Rb2Pt (Fm-3m) by DFT-r2SCAN → unit-cell volume (Z = 4) 485.3 Å³, volume per atom 40.44 Å³
Li3YAs2 (P-3m1) by DFT-r2SCAN → unit cell volume 104.8 Å³, number of atoms in the cell 6
Zr4Au2ZnHg (Cmmm) by PET-OMAD-S (machine-learned potential) → unit cell volume (16 atoms) 303.9 Å³, volume per atom 18.99 Å³
Pd5Be4P (P4/mmm) by DFT-PBEsol → unit-cell volume 249.2 Å³, number of formula units Z 2, volume per atom 12.46 Å³